With r2SCAN with HSE06 band edges, we obtain for interstitial H in Na3As (P63/mmc) (in the growth that favours it most) a midgap formation energy of 0.73 eV. Calculations on barium perrhenate (I-4, no. 82) with r2SCAN meta-GGA yield an electronic contribution to the dielectric constant of 2.75, a min. optical phonon freq. (Γ point) of 55 cm^-1 and a wavenumber of the highest vibrational mode at the Brillouin zone center with TO–LO splitting of 1005 cm^-1. With r2SCAN meta-GGA, we obtain for In5Mg (P-6m2, no. 187) a mean Bader effective charge Q_B of Mg of 1.26 e and a mean Bader effective charge Q_B of In of -0.25 e. Calculations on the (101) surface of BaLa2O4 (Pnma) with r2SCAN meta-GGA yield a surface formation energy of 0.88 J m⁻².